DFT-r2SCAN predicts that Be₃Ti₄N₆ in P6̄m2 has a ΔE_f of -1.60 eV per atom.
r2SCAN+rVV10 predicts that Ga₂RuO₅(O₂) in P1 has a calculated E_gap of 0.00 eV.
DFT-r2SCAN gives SnGeO₄ in Cmmm a ΔE_f of -1.79 eV per atom.
r2SCAN+rVV10 predicts that Al₂SbAs(1 1 0) surface in I4̄2d has a surface ionization potential (IP) of 5.35 eV.
DFT-r2SCAN predicts that InGa₆Sn in Amm2 has an electronic density of states at the Fermi level N(E_F) of 0.39 per eV per atom.
r2SCAN+rVV10 gives C7H8BNO2 in P212121 an electron density-of-states effective mass of 9.2 mₑ, a conduction-band effective DOS at 300 K of 7e+20 per cm³, an energy of the next conduction band above the lowest one of 0.00 eV, a hole DOS mass m_dh of 23 mₑ, a VB effective density of states at 300 K of 2.8e+21 per cm³ and an energy offset between the first and second valence bands of 0.00 eV.
DFT-PBEsol predicts that V₂WSi₆ in C222 has a B_0 of 203 GPa.
DFT-r2SCAN gives Zn2InPN4 in Pmn21 a Fröhlich polaron constant α of conduction electrons of 0.640, a polaron binding energy E_pol (electron) of 51 meV, an electron effective mass including polaronic renormalisation of 0.30 mₑ and an effective LO phonon energy ħω_LO of 79 meV.
r2SCAN+rVV10 shifted to the HSE06 gap predicts that kaolinite Al₂Si₂O₅(OH)₄ has a zero-frequency electronic refractive index of 1.55, an electronic part of the relative permittivity (ε_el) of 2.40, a refractive index at a wavelength of 589 nm of 1.56, a birefringence Δn at long wavelengths of 0.036, a Δn(589 nm) of 0.036 and an Abbe coefficient of 91. In experiments on it, the refractive index is 1.565 (kaolinite, at 589 nm, single listed index) and the size of the birefringence is 0.006 (kaolin, at 589 nm).
r2SCAN+rVV10 with HSE06 band edges gives N on O's site in K5AgO2S in P4/mmm a (+/0) level relative to the valence band maximum of 0.86 eV, a (+/0) level's depth below the conduction band minimum of 2.07 eV, a (0/-) level relative to the valence band maximum of 2.32 eV and a (0/-) level's depth below the conduction band minimum of 0.62 eV.
DFT-HSE06 gives Mg₂FeO₄ in Fd3̄m a calculated E_gap of 0.00 eV.
DFT-r2SCAN predicts that Y₂NiGa₂ in C2/m has an electric field gradient (EFG) V_zz at nickel nuclei of 3.20 ×10²¹ V/m², a nickel electric field gradient (EFG) asymmetry parameter of 0.34, a size of the Ni NMR quadrupolar coupling C_Q of 12.5 MHz and a highest-frequency Ni NQR line of 6.39 MHz.
r2SCAN+U+rVV10 gives CsCd₂MnBr₈ in P1̄ a ΔE_f of -1.12 eV per atom.
DFT-r2SCAN gives Hf₃Pd₂Al₇ in R3̄m a per-atom electron population of the occupied Hf(5d) states of 3.1, an occupied Hf 5d band centre relative to E_F of -1.92 eV, a per-atom electron population of the occupied Pd(4d) states of 9.3, an occupied Pd 4d band centre relative to E_F of -4.21 eV, a per-atom electron population of the occupied Al(3p) states of 2.3 and an occupied Al 3p band centre relative to E_F of -3.81 eV.
DFT-HSE06 gives a C atom occupying an As lattice site (CAs) in CdAl₄As₄Se in R3m (Wyckoff site 3a, x = 0, y = 0, z = 0.85) a (0/-) level relative to the valence band maximum of 0.09 eV and a (0/-) level's depth below the conduction band minimum of 2.15 eV.
DFT-r2SCAN gives Ba₃BiSnO₄ in P4/nmm (spin polarization neglected) a mass per unit volume of 6.87 g cm⁻³, an atomization energy per atom of 4.78 eV per atom and a total density of states (TDOS) at E_F of 0.147 per eV per atom.
DFT-r2SCAN predicts that CaBi2HfO6 in R3 (at 300 K) has an a-axis phonon thermal conductivity κ_ph of 1.9 W/(m K), a b-direction phonon thermal conductivity k_ph of 1.9 W/(m K) and a κ_lat (c axis) of 1.9 W/(m K).
r2SCAN+rVV10 with HSE06 band edges predicts that an In atom occupying a Sn lattice site (InSn) in PbSnTe₂ in R3m has a (+/-) level relative to the valence band maximum of 0.28 eV and a (+/-) level's depth below the conduction band minimum of 0.25 eV.
DFT-r2SCAN predicts that YRhSi₃ in Cmmm has a (ρλ)_max (worst transport axis) of 28.3 ×10⁻¹⁶ Ω m².
PBEsol+D3 predicts that CaCdOSe in P63mc has a CBM effective mass of 0.18 mₑ.
r2SCAN with HSE06 band edges predicts that a N atom occupying a S lattice site (NS) in CuGaOS in P2₁/c (growth conditions most conducive to defect formation) has a ΔE_f(q = +1) with the Fermi energy at the VBM of 3.28 eV, a ΔE_f(q = 0) with the Fermi energy at the VBM of 2.84 eV and a ΔE_f(q = -1) with the Fermi energy at the VBM of 2.97 eV.
r2SCAN shifted to the HSE06 gap gives AcBeThN₃ in P2₁/m a zero-frequency electronic refractive index of 2.58, an electronic part of the relative permittivity (ε_el) of 6.64, a refractive index at a wavelength of 589 nm of 2.81, a birefringence Δn at long wavelengths of 0.096, a Δn(589 nm) of 0.149 and an optical absorption edge at 1 μm⁻¹ (direct transitions only) of 2.17 eV.
DFT-r2SCAN predicts that the (123) surface of Mg3Ag2Ga9 in Immm has a specific surface energy of 0.64 J m-2.
DFT-r2SCAN gives LaMnN₂ in C2 a volume of 14.8 Å³ per atom.
DFT-r2SCAN predicts that CaLa₂PdO₆ in P2₁/c has an effective LO phonon energy ħω_LO of 52 meV.
DFT-r2SCAN predicts that MgIrGa in P6̄m2 has a ħω_p (intraband, unscreened) of 6.52 eV, a minimum unscreened ħω_p over polarizations of 3.79 eV, a lowest bulk plasmon energy of 15.87 eV, a solar absorptance at zero transmittance of 43 %, a visible light transmittance of a 10 nm film of 27 % and a hyperbolic bandwidth of 0.17 eV.
DFT-r2SCAN gives Ba₂PdTiO₆ in Fm3̄m a calculated minimum direct band gap of 0.87 eV.
DFT-r2SCAN gives a small hole polaron in barium hydroxide bromide in Pnma an E_ST of 1.10 eV, a trap level above the valence band edge of 3.28 eV, a lattice distortion energy of 2.18 eV and a hopping barrier of 0.23 eV.
DFT-r2SCAN gives BiNbNiSe3 in P21/m a volume of 24.3 Å³ per atom.
r2SCAN+SOC predicts that holes in CdPtF6 in R-3 (remark: The holes are so heavy that they may hop rather than move in bands, which the calculation assumes) has a (PF/τ)_max (300 K) of 5.6 ×10¹⁰ W/(m K² s), a (PF/τ)_max (600 K) of 3.4 ×10¹⁰ W/(m K² s) and a (PF/τ)_max (900 K) of 2.4 ×10¹⁰ W/(m K² s).
SCAN+rVV10 gives GdSH in P6̄m2 a hole eff. mass (directional harmonic avg.) of 0.186 mₑ and a highest spin magnetic moment among all atomic sites of 6.861 Bohr magnetons.
DFT-r2SCAN gives La₃Ir₂Sn₄ in C2/m a CIE L* of 74, an a* (CIELAB colour) of 0.00, a CIELAB yellow-blue coordinate b* of 1 and a chroma C* of 1.